First-principles data

We ran r2SCAN meta-GGA on alpha-PdSn2 and found that its DOS at the Fermi level is 0.34 per eV per atom.
We ran r2SCAN meta-GGA on MgMnGa in P21/m and found that its DOS at the Fermi level is 0.29 per eV per atom.